Calculated properties

## Sr7Sn3O2 (space group Cmmm)
r2SCAN meta-GGA results
remark: the crystal is unstable
energy liberated by reaction with solid Al: 0.96 eV per Al atom

## ordered HgSe₀.₈S₀.₂ (space group No. 160), (112̄0) slab, outermost layer Hg₅Se₄S, subsurface Hg₅Se₄S
r2SCAN+rVV10 results
outward shift δz of outer Se atoms with respect to mid-slab: 0.26 angstrom
outward shift δz of outer S atoms with respect to mid-slab: -0.02 angstrom

## Cs₂GaAlSe₄ (space group No. 5)
HSE06 hybrid DFT results
calculated E_g: 3.6 eV

## NiCl₂·2H₂O (space group No. 12)
r2SCAN+U+rVV10 results
density of states effective mass for electrons: 6.7 mₑ
conduction band effective density of states N_c at room temperature: 4.3e+20 per cm³
CB1–CB2 separation within the CBM spin channel: 0.55 eV
hole mass: 1.5 mₑ
density of states effective mass of holes: 6.5 mₑ
effective density of states for holes at room temperature: 4.2e+20 per cm³